First-principles data

Crystal	Space group	Functional	Remark	Bulk modulus divided by modulus of rigidity	Longitudinal sound velocity v_L [km s⁻¹]	Transverse acoustic velocity [km s⁻¹]	Mean acoustic wave velocity [km s⁻¹]	Debye characteristic temperature [K]	κ_L,min [W/(m K)]
C16H14IN3O2	P1	r2SCAN+rVV10	-	2.84	3.25	1.59	1.79	245	0.76
CsLuZnS3	Cmcm	r2SCAN+rVV10	-	1.48	3.68	2.20	2.43	245	0.51
MnGa4Al	I4/mcm	r2SCAN meta-GGA	metallic, and in good metals electrons carry most of the heat	2.18	4.37	2.33	2.60	304	0.77
Fr2NaRhF6	Fm-3m	r2SCAN meta-GGA	-	2.25	3.16	1.67	1.87	214	0.54